formula, space group, case, theory, remark, mean outward NN displacement Δr around the defect [Å], maximum change in position of a host atom [Å]
L12 Ni₃Sn, Pm3̄m, "neutral Sn vacancy, calculated in a cell of 32 atoms", PBEsol, -, -0.073, 0.073
PdRhTi₄, P4/mmm, "neutral antisite Rh on the Ti sublattice (next to 4 Pd, 1 Rh and 9 Ti), calculated in a cell of 54 atoms", r2SCAN, -, 0.005, 0.054
Cu3VS2Te2, Cmm2, "neutral V-on-Te antisite, 32-atom cell", r2SCAN, -, 0.010, 0.155
In₇P₂Sb₅, Cm, "neutral P vacancy (site 2 of 2), calculated in a cell of 42 atoms", r2SCAN, -, -0.210, 1.000
HIOPb, C2/m, "neutral H vacancy, calculated in a cell of 32 atoms", r2SCAN+rVV10, -, 0.220, 0.220
Al₂Ga₂LaY, P3̄m1, "neutral La vacancy, calculated in a cell of 24 atoms", r2SCAN, -, 0.042, 0.132
AgAlCr₄S₈, F4̄3m, "neutral Cr vacancy, calculated in a cell of 28 atoms", r2SCAN, not the ground state, 0.082, 0.164
AgF₆PdRb₂, I4/mmm, "neutral F vacancy (site 1 of 2), calculated in a cell of 30 atoms", PBEsol, -, -0.229, 0.306
Ir₃Ru₃V₂, P6̄m2, "neutral antisite vanadium on the Ru sublattice, calculated in a cell of 24 atoms", r2SCAN, -, 0.016, 0.239
Pt₃Ti₄, R3̄, "neutral Ti vacancy (site 2 of 3), calculated in a cell of 28 atoms", r2SCAN, -, -0.038, 0.187
Mo₃Nb₂, R3̄m, "neutral Mo vacancy (next to 2 Mo and 6 Nb), calculated in a cell of 35 atoms", r2SCAN, -, -0.057, 0.076
Ge₂Si₈VW₄, Fmm2, "neutral antisite vanadium on the Ge sublattice, calculated in a cell of 45 atoms", r2SCAN, -, -0.018, 0.071